Pmn21 Cu2HgSiS4(110) on P42/mnm SnO2(100) was studied in r2SCAN+rVV10, where its work per unit area to separate the interface into two free surfaces equals 0.394 J/m2, its closest atomic contact across the interface equals 2.16 Å and its interface dipole equals -1.03 eV. Within r2SCAN+rVV10, Zn(0001) on VSi-ended V3Si(001) (A15 structure) is found to have a reversible work per unit area to separate the interface into two free surfaces of 2.77 J/m2, an interfacial work of adhesion (bounded above by 2γ of the metal) of 1.15 J/m2, a θ_c of 0 deg and an interfacial distance of 2.04 Å. Ti3AlN(100) on RuAl(100) was studied in r2SCAN+rVV10, where its work per unit area to separate the interface into two free surfaces equals 7.48 J/m2, its closest atomic contact across the interface equals 2.50 Å and its contact potential difference Φ(Ti3AlN) − Φ(RuAl) equals -0.63 eV. Sn(100) on Na(110) was studied in r2SCAN+rVV10, where its work per unit area to separate the interface into two free surfaces equals 0.905 J/m2, its closest atomic contact across the interface equals 3.17 Å and its contact potential difference Φ(Sn) − Φ(Na) equals 1.12 eV. Within r2SCAN+rVV10, BaMg2Bi2(10-11) on Sb2AsS2(20-1) is found to have a work per unit area to separate the interface into two free surfaces of 0.54 J/m2 and a closest atomic contact across the interface of 2.65 Å. BaZrN2(001) on Ge(110), fit 2 was studied in r2SCAN+rVV10, where its work per unit area to separate the interface into two free surfaces equals 0.619 J/m2, its closest atomic contact across the interface equals 3.60 Å and its interface dipole equals -2.73 eV. Within r2SCAN+rVV10, Zr5Al3C(0001) on Be(0001) is found to have a work per unit area to separate the interface into two free surfaces of 3.34 J/m2, a closest atomic contact across the interface of 2.40 Å and a contact potential difference Φ(Zr5Al3C) − Φ(Be) of -1.21 eV. NbB2(10-11) on Rb2Te(110) was studied in r2SCAN+rVV10 (remark: this method failed a lab check: work of separation), where its work per unit area to separate the interface into two free surfaces equals 0.74 J/m2. Within r2SCAN+rVV10, Pm-3m Ba3SnO(100) on Pm-3m RuAl(100) is found to have a work per unit area to separate the interface into two free surfaces of 2.74 J/m2, a closest atomic contact across the interface of 2.38 Å and a contact potential difference Φ(Ba3SnO) − Φ(RuAl) of -1.43 eV. Within r2SCAN+rVV10, Mg(0001) on Bi2Te2Se(0001) (remark: this method failed a lab check: work of separation) is found to have a work per unit area to separate the interface into two free surfaces of 0.467 J/m2. TlInS2(10-10) on BaO2(001) was studied in r2SCAN+rVV10, where its work per unit area to separate the interface into two free surfaces equals 0.339 J/m2, its closest atomic contact across the interface equals 2.51 Å and its interface dipole equals 0.00577 eV. P-3m1 La2O3(0001) on R-3m SnSb2Te4(0001) was studied in r2SCAN+rVV10, where its work per unit area to separate the interface into two free surfaces equals 0.29 J/m2, its closest atomic contact across the interface equals 3.24 Å and its interface dipole equals -0.02 eV. Within r2SCAN+rVV10, Cmcm AgCuS(010) on P4/nmm PrOBr(001) is found to have a work per unit area to separate the interface into two free surfaces of 0.44 J/m2, a closest atomic contact across the interface of 3.22 Å and an interface dipole of -0.36 eV. Si(100) on Li3NbO4(100) was studied in r2SCAN+rVV10, where its work per unit area to separate the interface into two free surfaces equals 0.83 J/m2, its closest atomic contact across the interface equals 1.73 Å and its interface dipole equals 2.03 eV. Within r2SCAN+rVV10, YAlO3(001) on ScTaO4(110), fit 2 is found to have a work per unit area to separate the interface into two free surfaces of 2.21 J/m2, a closest atomic contact across the interface of 1.88 Å and an interface dipole of 0.784 eV. BeO(10-10) on Bi2O2Te(103) was studied in r2SCAN+rVV10, where its work per unit area to separate the interface into two free surfaces equals 1.15 J/m2, its closest atomic contact across the interface equals 1.65 Å and its interface dipole equals 0.507 eV. P4mm PbTiO3(100) on Cmcm AgCuS(010) was studied in r2SCAN+rVV10, where its work per unit area to separate the interface into two free surfaces equals 0.496 J/m2, its closest atomic contact across the interface equals 2.58 Å and its interface dipole equals 0.675 eV. Within r2SCAN+rVV10, Pd7Se2(001) on Bi2GeO5(100) (remark: this method failed a lab check: work of separation) is found to have a work per unit area to separate the interface into two free surfaces of 1.11 J/m2. Within r2SCAN+rVV10, PtSi(101) on LaZn5(10-10) is found to have a work per unit area to separate the interface into two free surfaces of 2.93 J/m2, a closest atomic contact across the interface of 2.37 Å and a contact potential difference Φ(PtSi) − Φ(LaZn5) of 1.12 eV. FeSe2(001) on Sr3V2O8(0001) was studied in r2SCAN+rVV10, where its work per unit area to separate the interface into two free surfaces equals 0.649 J/m2, its closest atomic contact across the interface equals 2.04 Å and its interface dipole equals 3.16 eV. Within r2SCAN+rVV10, TiN(100) on TiS2(0001) (remark: this method failed a lab check: work of separation) is found to have a work per unit area to separate the interface into two free surfaces of 1.48 J/m2. CuSe2(101) on TiO2(110) (P4_2/mnm) was studied in r2SCAN+rVV10 (remark: this method failed a lab check: work of separation), where its work per unit area to separate the interface into two free surfaces equals 0.33 J/m2. Within r2SCAN+rVV10, Mg4Nb2O9(0001) on Sc2O2S(0001) is found to have a work per unit area to separate the interface into two free surfaces of 0.75 J/m2, a closest atomic contact across the interface of 2.01 Å and an interface dipole of -0.61 eV. Within r2SCAN+rVV10, P42/ncm AuBr(001) on P42/mnm SnO2(110) is found to have a work per unit area to separate the interface into two free surfaces of 0.271 J/m2, a closest atomic contact across the interface of 2.93 Å and an interface dipole of -0.459 eV. Within r2SCAN+rVV10, Fm-3m Ir2P(100) on P-6m2 NbN(10-10) is found to have a work per unit area to separate the interface into two free surfaces of 3.50 J/m2, a closest atomic contact across the interface of 2.04 Å and a contact potential difference Φ(Ir2P) − Φ(NbN) of -0.53 eV. Zn2SnO4(001) [spinel (100)] on SiB3(100), fit 4 was studied in r2SCAN+rVV10, where its work per unit area to separate the interface into two free surfaces equals 3.88 J/m2 and its closest atomic contact across the interface equals 1.42 Å. Within r2SCAN+rVV10, Fd-3m ZnAl2S4(110) on P61 In2Se3(10-10) is found to have a work per unit area to separate the interface into two free surfaces of 0.607 J/m2, a closest atomic contact across the interface of 2.42 Å and an interface dipole of 0.149 eV. AlB2-type YSi2(11-20) on Ti6O(10-10) was studied in r2SCAN+rVV10, where its work per unit area to separate the interface into two free surfaces equals 3.16 J/m2, its closest atomic contact across the interface equals 2.47 Å and its contact potential difference Φ(YSi2) − Φ(Ti6O) equals 0.67 eV. Within r2SCAN+rVV10, ThP(100) on AlP(110) (remark: this method failed a lab check: work of separation) is found to have a work per unit area to separate the interface into two free surfaces of 0.99 J/m2. Ni3P(100) on Li3TaO4(001), fit 2 was studied in r2SCAN+rVV10 (remark: this method failed a lab check: work of separation), where its work per unit area to separate the interface into two free surfaces equals 1.31 J/m2. Within r2SCAN+rVV10, TbAs(100) on TaSi2(0001) is found to have a work per unit area to separate the interface into two free surfaces of 1.98 J/m2, a closest atomic contact across the interface of 2.63 Å and a contact potential difference Φ(TbAs) − Φ(TaSi2) of -0.269 eV. CaCl2(010) on hexagonal BN(0001) was studied in r2SCAN+rVV10, where its work per unit area to separate the interface into two free surfaces equals 0.165 J/m2, its closest atomic contact across the interface equals 3.38 Å and its interface dipole equals 0.249 eV.